Simulation summary

Formula & Symmetry & Method & Energy of formation [eV per atom] \\
\hline
tetragonal Ca₅Pd₄In & P4/mmm, no. 123 & r2SCAN meta-GGA & -0.63 \\